Computed values

## AuInSTe [R3m, No. 160]
HSE06 results
remark: doubtful
average Fermi velocity: 4.248 10⁵ m/s

## Ba$_2$MgAu [P3m1, No. 156]
r2SCAN results
remark: doubtful
average Fermi velocity: 2.415 10⁵ m/s

## Ba$_2$SrNa [F$\bar{4}$3m, No. 216], constrained to the Ba$_2$SrCa lattice
WC results
remark: doubtful
average Fermi velocity: 2.366 10⁵ m/s

## AgAl$_3$ [Pmmm, No. 47], constrained to the NiAl$_3$ lattice
r2SCAN results
remark: doubtful: two programs disagree under PBEsol
average Fermi velocity: 10.80 10⁵ m/s

## CdNbNi$_2$ [P4/mmm, No. 123], constrained to the CdNbPt$_2$ lattice
HSE06 results
remark: doubtful
average Fermi velocity: 4.612 10⁵ m/s

## Ti$_2$VAu [P4/mmm, No. 123]
r2SCAN results
average Fermi velocity: 3.334 10⁵ m/s
free-carrier plasma energy averaged over all directions: 4.893 eV
free-carrier plasma energy in the ab plane: 5.296 eV
ħω_p,c: 3.966 eV
⟨ρλ⟩ (orientational average): 8.390 10⁻¹⁶ Ω m²
basal-plane ρλ: 7.334 10⁻¹⁶ Ω m²

## Ta$_2$FeCu [P4/mmm, No. 123], constrained to the Hf$_2$FeCu lattice
PBEsol results
remark: doubtful
average Fermi velocity: 2.584 10⁵ m/s

## BaZn$_3$ [P4/mmm, No. 123]
PBEsol+D3(BJ) results
remark: doubtful
average Fermi velocity: 5.115 10⁵ m/s